Calculated properties

[r2SCAN] HNi4 (space group No. 221): magnetic moment = 2.38 μB/formula unit
[r2SCAN+U] Fe3MnO5 (space group No. 63) (remark: the magnetic order is undecided): net moment per formula unit = 0.00 μB
[r2SCAN+rVV10] Al12C5S8 (space group No. 82): total magnetic moment = 0.00 μB per formula unit
[SCAN+rVV10] AsBiMnO5 (space group No. 2): net magnetic moment = 0.00 μB/formula unit
[rev-vdW-DF2] FeNiSe (space group No. 164) (remark: another spin order may be lower): magnetic moment = 2.70 μB/formula unit
[r2SCAN] Cu4MgNb2Te8 (space group No. 115): magnetic moment = 0.00 μB/formula unit
[r2SCAN] AuPd2Pt (space group No. 123): total magnetization = 0.95 μB per formula unit
[r2SCAN+rVV10] SiS2 (space group P21/c): magnetic moment = 0.00 μB per formula unit
[WC] WMoCo6 (space group P-6m2) (remark: other calculations of this phase find no net moment): magnetic moment per formula unit = 1.17 μB
[r2SCAN+rVV10] magnesium phosphide (space group No. 137): magnetic moment per formula unit = 0.00 μB
[r2SCAN] Sr5Sn3 (space group I4/mcm): total spin moment = 0.00 μB/formula unit
[revPBE] Fe2SeTe (space group No. 156): total spin moment = 0.00 μB per formula unit
[r2SCAN+SOC] IrWO4 (space group I41md) (remark: another spin order may be lower): net moment = 0.97 μB/formula unit
[r2SCAN] BaB2O3F2 (space group P21): magnetic moment = 0.00 μB/formula unit
[r2SCAN] Sr2Zn2TiN4 (space group Aea2): total magnetic moment = 0.00 μB per formula unit
[r2SCAN+rVV10] calcium hexafluorozirconate (space group No. 148): net moment per formula unit = 0.00 μB
[LDA] Li5O4Ru (space group No. 12) (remark: other calculations of this phase find no net moment): total spin moment = 2.95 μB/formula unit
[HSEsol] FeMnO6Sr2 (space group No. 123) (remark: other calculations of this phase find no net moment): magnetic moment = 7.0 μB per formula unit
[r2SCAN+rVV10] Rb2Te5 (space group No. 63): total spin moment = 0.00 μB per formula unit
[r2SCAN+rVV10] La6XeO12 (space group R-3): total magnetic moment = 0.00 μB per formula unit
[LDA+SOC] GeMn2V (space group No. 123): net moment per formula unit = 0.79 μB
[r2SCAN] B2GaPt2 (space group No. 148): total spin moment = 0.00 μB per formula unit
[r2SCAN] B6O12W (space group No. 148): magnetic moment = 0.00 μB/formula unit
[PBEsol] Co5MoNbPt (space group No. 1) (remark: another spin order may be lower): net magnetic moment = 1.77 μB per formula unit